Simulation summary

| formula | symmetry | functional | magnetic moment [μB per formula unit] |
|---|---|---|---|
| AgPdCl6 | C2/c | r2SCAN+rVV10 | 0.00 |
| Bi₄As₄O₁₁S | P1 | r2SCAN+D4 | 0.00 |